Computed values

compound; symmetry; expt.; functional; result
LaAc2ThBi4 intermetallic; P2/m; -; r²SCAN+rVV10; "E above hull 0.0 meV atom⁻¹; cohesive energy (E_coh) 4.72 eV atom⁻¹; electronic density of states at the Fermi level N(E_F) 0.31 per eV per atom; bare Sommerfeld coefficient 5.84 mJ/(mol K²); theoretical density 9.21 g/cm³; ΔH_f (incl. SOC) -1.154 eV atom⁻¹"
Pd7AuSe2 (palladium gold selenide); I4/mmm; -; r2SCAN; "E above hull 67 meV atom⁻¹; cohesive energy (E_coh) 3.84 eV atom⁻¹; electronic density of states at the Fermi level N(E_F) 0.76 per eV per atom; bare Sommerfeld coefficient 17.8 mJ/(mol K²); theoretical density 10.9 g/cm³; ΔH_f (incl. SOC) -0.124 eV atom⁻¹"
Mg5Au2Ga intermetallic; Pbam; -; r2SCAN; "E above hull 39 meV atom⁻¹; cohesive energy (E_coh) 2.67 eV atom⁻¹; electronic density of states at the Fermi level N(E_F) 0.24 per eV per atom; bare Sommerfeld coefficient 4.56 mJ/(mol K²); theoretical density 6.56 g/cm³; ΔH_f (incl. SOC) -0.396 eV atom⁻¹"
Ti10Nb4Ga intermetallic; C2/m; -; r2SCAN; "E above hull 68 meV atom⁻¹; cohesive energy (E_coh) 5.06 eV atom⁻¹; electronic density of states at the Fermi level N(E_F) 1.20 per eV per atom; bare Sommerfeld coefficient 42.5 mJ/(mol K²); theoretical density 5.84 g/cm³"
Zr9Se2 (zirconium selenide); I4_1/amd; -; r2SCAN; "E above hull 26 meV atom⁻¹; cohesive energy (E_coh) 5.67 eV atom⁻¹; electronic density of states at the Fermi level N(E_F) 1.00 per eV per atom; bare Sommerfeld coefficient 25.9 mJ/(mol K²); theoretical density 6.67 g/cm³"
Ca2RhB10; Pbam; -; r2SCAN; "E above hull 61 meV atom⁻¹; cohesive energy (E_coh) 5.96 eV atom⁻¹; electronic density of states at the Fermi level N(E_F) 0.18 per eV per atom; bare Sommerfeld coefficient 5.5 mJ/(mol K²); theoretical density 3.56 g/cm³"
LiAm2O3; Immm; -; r2SCAN; "E above hull 4 meV atom⁻¹; cohesive energy (E_coh) 5.22 eV atom⁻¹; electronic density of states at the Fermi level N(E_F) 0.67 per eV per atom; bare Sommerfeld coefficient 9.48 mJ/(mol K²); theoretical density 11.18 g/cm³; ΔH_f (incl. SOC) -2.796 eV atom⁻¹"
Hf3Rh4Al8 intermetallic; Fm-3m; -; r2SCAN; "E above hull 15 meV atom⁻¹; cohesive energy (E_coh) 5.51 eV atom⁻¹; electronic density of states at the Fermi level N(E_F) 0.27 per eV per atom; bare Sommerfeld coefficient 9.6 mJ/(mol K²); theoretical density 8.28 g/cm³; ΔH_f (incl. SOC) -0.873 eV atom⁻¹"
Cr2VO6 (chromium vanadium oxide); Pbcn; -; r²SCAN+U; "E above hull 72 meV atom⁻¹; electronic density of states at the Fermi level N(E_F) 0.33 per eV per atom; bare Sommerfeld coefficient 7.11 mJ/(mol K²); theoretical density 4.54 g/cm³"
Mg3ZrRh4 intermetallic; P4/mmm; -; r2SCAN; "E above hull 0.0 meV atom⁻¹; cohesive energy (E_coh) 4.78 eV atom⁻¹; electronic density of states at the Fermi level N(E_F) 0.36 per eV per atom; bare Sommerfeld coefficient 6.72 mJ/(mol K²); theoretical density 7.75 g/cm³"
MgPd5S (magnesium palladium sulfide); P4/mmm; -; r2SCAN; "E above hull 30 meV atom⁻¹; cohesive energy (E_coh) 4.04 eV atom⁻¹; electronic density of states at the Fermi level N(E_F) 0.35 per eV per atom; bare Sommerfeld coefficient 5.81 mJ/(mol K²); theoretical density 9.16 g/cm³"
La2Pt4Al3Si; P-4m2; -; r2SCAN; "E above hull 14 meV atom⁻¹; cohesive energy (E_coh) 5.79 eV atom⁻¹; electronic density of states at the Fermi level N(E_F) 0.54 per eV per atom; bare Sommerfeld coefficient 12.7 mJ/(mol K²); theoretical density 10.11 g/cm³; ΔH_f (incl. SOC) -1.177 eV atom⁻¹"
Ca3Au2Zn intermetallic; Pnma; -; r2SCAN; "E above hull 19 meV atom⁻¹; cohesive energy (E_coh) 3.08 eV atom⁻¹; electronic density of states at the Fermi level N(E_F) 0.60 per eV per atom; bare Sommerfeld coefficient 8.52 mJ/(mol K²); theoretical density 6.22 g/cm³; ΔH_f (incl. SOC) -0.668 eV atom⁻¹"
MoPt4 intermetallic; I4/m; -; r2SCAN; "E above hull 0.0 meV atom⁻¹; cohesive energy (E_coh) 5.95 eV atom⁻¹; electronic density of states at the Fermi level N(E_F) 0.82 per eV per atom; bare Sommerfeld coefficient 9.70 mJ/(mol K²); theoretical density 19.16 g/cm³; ΔH_f (incl. SOC) -0.266 eV atom⁻¹"
TlPu2O2; I4/mmm; -; r2SCAN; "E above hull 11 meV atom⁻¹; cohesive energy (E_coh) 5.21 eV atom⁻¹; electronic density of states at the Fermi level N(E_F) 0.89 per eV per atom; bare Sommerfeld coefficient 10.50 mJ/(mol K²); theoretical density 11.59 g/cm³; ΔH_f (incl. SOC) -2.393 eV atom⁻¹"
Cu3Ag; C2/m; -; r2SCAN; "E above hull 77 meV atom⁻¹; cohesive energy (E_coh) 3.56 eV atom⁻¹; electronic density of states at the Fermi level N(E_F) 0.29 per eV per atom; bare Sommerfeld coefficient 2.76 mJ/(mol K²); theoretical density 9.56 g/cm³"
Mg2Pd3Zn6 intermetallic; P-1; -; r2SCAN; "E above hull 57 meV atom⁻¹; cohesive energy (E_coh) 2.63 eV atom⁻¹; electronic density of states at the Fermi level N(E_F) 0.23 per eV per atom; bare Sommerfeld coefficient 6.1 mJ/(mol K²); theoretical density 7.78 g/cm³"
Zr6PdAs2 (zirconium palladium arsenide); P-62m; -; r2SCAN; "E above hull 40 meV atom⁻¹; cohesive energy (E_coh) 5.72 eV atom⁻¹; electronic density of states at the Fermi level N(E_F) 0.73 per eV per atom; bare Sommerfeld coefficient 15.39 mJ/(mol K²); theoretical density 7.36 g/cm³"
Ti2FeNi intermetallic; Fm-3m; -; r2SCAN; "E above hull 49 meV atom⁻¹; cohesive energy (E_coh) 4.94 eV atom⁻¹; electronic density of states at the Fermi level N(E_F) 1.13 per eV per atom; bare Sommerfeld coefficient 10.64 mJ/(mol K²); theoretical density 6.54 g/cm³"
V2Pd9Te (vanadium palladium telluride); P4/mmm; -; r2SCAN; "E above hull 35 meV atom⁻¹; cohesive energy (E_coh) 4.29 eV atom⁻¹; electronic density of states at the Fermi level N(E_F) 0.57 per eV per atom; bare Sommerfeld coefficient 16.1 mJ/(mol K²); theoretical density 10.72 g/cm³; ΔH_f (incl. SOC) -0.244 eV atom⁻¹"
SrMgAgGa2 intermetallic; Imm2; -; r2SCAN; "E above hull 69 meV atom⁻¹; cohesive energy (E_coh) 2.79 eV atom⁻¹; electronic density of states at the Fermi level N(E_F) 0.42 per eV per atom; bare Sommerfeld coefficient 4.95 mJ/(mol K²); theoretical density 5.31 g/cm³"
Sr2MgPd4Ge3; P-4m2; -; r2SCAN; "E above hull 30 meV atom⁻¹; cohesive energy (E_coh) 4.06 eV atom⁻¹; electronic density of states at the Fermi level N(E_F) 0.52 per eV per atom; bare Sommerfeld coefficient 12.3 mJ/(mol K²); theoretical density 6.97 g/cm³"
Eu3Al2As4 (europium aluminum arsenide); C2/c; density = 5.718 g/cm³ (monoclinic, single crystal, 200 K, from X-ray cell); r²SCAN+rVV10; "E above hull 0.0 meV atom⁻¹; cohesive energy (E_coh) 4.15 eV atom⁻¹; electronic density of states at the Fermi level N(E_F) 0.05 per eV per atom; bare Sommerfeld coefficient 0.99 mJ/(mol K²); theoretical density 5.91 g/cm³"
TaNi2Zn; Fm-3m; -; r2SCAN; "E above hull 24 meV atom⁻¹; cohesive energy (E_coh) 4.94 eV atom⁻¹; electronic density of states at the Fermi level N(E_F) 0.81 per eV per atom; bare Sommerfeld coefficient 7.68 mJ/(mol K²); theoretical density 11.77 g/cm³; ΔH_f (incl. SOC) -0.258 eV atom⁻¹"